Q: What does r²SCAN give for YFeNi4 in Cmmm?
A: The average Bader volume per Y atom is 14.2 Å³, the average Bader volume per Fe atom is 12.8 Å³ and the average Bader volume per Ni atom is 13.7 Å³.

Q: What does r²SCAN give for dhcp FeH in P63/mmc?
A: The average Bader volume per Fe atom is 10.1 Å³ and the average Bader volume per H atom is 3.6 Å³.

Task: estimate the r²SCAN result for Li2RuTeO6 in Pnn2.
Answer: average Bader volume per Li atom 3.0 Å³, average Bader volume per Ru atom 10.8 Å³, average Bader volume per Te atom 9.0 Å³ and average Bader volume per O atom 13.1 Å³

Q: What does r²SCAN give for Pr2HfS5 in Pnma?
A: The average Bader volume per Pr atom is 18.8 Å³, the average Bader volume per Hf atom is 12.4 Å³ and the average Bader volume per S atom is 24.8 Å³.

Task: estimate the r2SCAN+rVV10 result for Ag3PdBr6Cl2 in C2/m.
Answer: average Bader volume per Ag atom 18.5 Å³, average Bader volume per Pd atom 14.4 Å³, average Bader volume per Br atom 29.8 Å³ and average Bader volume per Cl atom 28.2 Å³

Task: estimate the r²SCAN result for ullmannite-type PdSbS.
Answer: average Bader volume per Pd atom 18.0 Å³, average Bader volume per Sb atom 21.8 Å³ and average Bader volume per S atom 21.1 Å³

Task: estimate the r²SCAN result for Mg2PdH4 in C2/c.
Answer: average Bader volume per Mg atom 6.3 Å³, average Bader volume per Pd atom 25.9 Å³ and average Bader volume per H atom 9.5 Å³

Q: What does r²SCAN give for AgGaCr2O8·2H2O in P-1?
A: The average Bader volume per Ag atom is 18.0 Å³, the average Bader volume per Ga atom is 6.8 Å³, the average Bader volume per Cr atom is 7.0 Å³, the average Bader volume per O atom is 14.4 Å³ and the average Bader volume per H atom is 1.5 Å³.